C10H12As2O8S2 (P-1) | AK13 (remark: doubtful) | orientationally averaged effective hole mass (harmonic average) 3.491 m_0
Ag2VPO6 (C2/m) | GGA-PBEsol (remark: doubtful) | orientationally averaged effective hole mass (harmonic average) 2.832 m_0
Na2SrCaSb2 (P-4m2), superlattice period 1 + 1 | WC (remark: doubtful) | orientationally averaged effective hole mass (harmonic average) 3.446 m_0
Bi4Te3S3 (Pmn21) | rVV10 (remark: doubtful) | orientationally averaged effective hole mass (harmonic average) 0.579 m_0
Mg2Pb3Se3Te2 (Imm2) | r²SCAN (remark: doubtful) | orientationally averaged effective hole mass (harmonic average) 0.452 m_0
NaLiV2S4 (P-3m1) | LDA (VWN) | orientationally averaged effective hole mass (harmonic average) 1.037 m_0
KAgC2N2 (R-3m), -1% uniaxial strain along [1-100] | AM05 (remark: doubtful) | orientationally averaged effective hole mass (harmonic average) 2.857 m_0
wolframite-type MgMoO4 | AM05 | orientationally averaged effective hole mass (harmonic average) 2.932 m_0
KNaZnSe2 (C2/c) | r²SCAN+D3(BJ) | orientationally averaged effective hole mass (harmonic average) 0.852 m_0
PbAg2GeO4 (I222), pressure: 12 GPa | r²SCAN | orientationally averaged effective hole mass (harmonic average) 0.841 m_0
Ag3InP2O8 (C2/m) | r²SCAN | orientationally averaged effective hole mass (harmonic average) 3.352 m_0
CH7N7O4 (Pc), pressure: 2 GPa | HSE06+D3(BJ) (remark: doubtful) | orientationally averaged effective hole mass (harmonic average) 4.431 m_0